Calculated properties

| formula | space group | method | result |
|---|---|---|---|
| Ca3Pb3Nb4S16 | C2/m | PET-OMAD-S (machine-learned potential) | unit cell volume (52 atoms) 1338 Å³ |
| Bi6Se2Te7 | C2/m | PET-OMat-S+D3(BJ) (machine-learned potential) | volume of the unit cell 982.2 Å³; number of formula units Z 2 |
| Mg2BiNbN4 | I-4m2 | PET-OMat-S (machine-learned potential) | volume of the unit cell (16 atoms) 197.9 Å³ |
| Hf3As2S3 | P-62m | MACE-MPA-0 (machine-learned potential) | volume of the unit cell (Z = 1) 161.1 Å³ |
| LiYUS4 | Imma | r²SCAN+rVV10 | volume of the unit cell 700.6 Å³; number of atoms in the cell 28 |
| MgZr3Ti2 | P4/mmm | r2SCAN | unit cell volume (Z = 1) 127.6 Å³; volume per atom 21.27 Å³ |
| LiAgAl2Se4 | I-4 | MACE-MPA-0 (machine-learned potential) | cell volume 393.9 Å³; number of formula units Z 2 |
| TaNbC | P3m1 | PBEsol | unit-cell volume (3 atoms) 41.10 Å³; volume per atom 13.70 Å³ |
| Cs3Sn2I9 | P-3m1 | r²SCAN+rVV10 | unit cell volume 614.6 Å³; number of atoms in the cell 14; volume per atom 43.90 Å³ |
| YSc3O6 | R-3 | HSE06 | volume of the unit cell (hexagonal axes, Z = 3) 395.4 Å³ |
| vanadium(IV) fluoride | Cmce | r²SCAN+U+rVV10 | cell volume V 238.0 Å³; number of formula units Z 4 |
| Sr2Mn2CuAs2O2 | I-4m2 | r2SCAN | unit cell volume 306.4 Å³; number of atoms in the cell 18 |
| NaAuTe2 | C2/m | r2SCAN | cell volume (8 atoms) 253.8 Å³; volume per atom 31.72 Å³ |
| Nb8Cu | I4/mmm | SevenNet-0 (machine-learned potential) | unit-cell volume (18 atoms) 319.0 Å³ |
| HgPSe3 | C2/m | vdW-DF-cx | unit cell volume (20 atoms) 505.3 Å³; volume per atom 25.27 Å³ |
| GeSi3 | P3m1 | GFN1-xTB (tight binding) | unit cell volume (4 atoms) 90.25 Å³ |
| LiBaP | P-6m2 | PET-MAD-S 1.6 (machine-learned potential) | cell volume (3 atoms) 76.20 Å³; volume per atom 25.40 Å³ |
| rubidium hexachlorotechnetate | Fm-3m | r²SCAN+rVV10 | conventional cell volume 960.5 Å³; number of atoms in the cell 36 |
| ScGa2AlN4 | P-42m | PBE+rVV10L | unit-cell volume 96.70 Å³; number of formula units Z 1 |
| Cr3MnB4 | Pmm2 | PBE | cell volume V 66.72 Å³; number of atoms in the cell 8 |
| magnesium wolframate | Cmcm | r2SCAN | unit cell volume 316.4 Å³; number of formula units Z 4 |
| Ba2Ni4Ga3Si | P-4m2 | r2SCAN | conventional cell volume (10 atoms) 199.2 Å³ |
| CeNiAlSn3 | Cmcm | MACE-MPA-0 (machine-learned potential) | cell volume (24 atoms) 531.7 Å³ |
| Ba2TlAlO5 | Imma | PBEsol | unit cell volume 569.7 Å³; number of formula units Z 4 |
| yttrium monoaluminate | R3 | SevenNet-l3i5 (machine-learned potential) | cell volume (hexagonal axes, 30 atoms) 372.7 Å³ |
| InGaAl2O6 | R3 | vdW-DF-cx | unit cell volume (hexagonal axes, 30 atoms) 301.0 Å³ |
| K2NiF4-type calcium orthosilicate | - | HSE06 | cell volume V (Z = 2) 148.4 Å³ |
| TiRuIrAl | P4mm | optB88-vdW | cell volume (Z = 1) 56.88 Å³ |
| FeNiP | P4/nmm | r2SCAN | unit cell volume 68.13 Å³; number of formula units Z 2 |
| TiRu2RhAl2 | Cmmm | HSE06 | conventional cell volume 161.8 Å³; number of formula units Z 2 |
| KScZr2O6 | Amm2 | SevenNet-0 (machine-learned potential) | unit cell volume (Z = 2) 292.4 Å³ |
| rhombohedral LaNiO3 | - | PBEsol | unit cell volume (hexagonal axes, Z = 6) 327.9 Å³ |